DFT results

- LuRbSe$_2$ (R$\bar{3}$m, rhombohedral): DFT (r2SCAN) pressure coefficient of the mean refractive index 14.19 10⁻³ per GPa, largest stress-optical coefficient 10.28 per TPa, largest longitudinal-mode acousto-optic figure of merit 9.61 10⁻¹⁵ s³/kg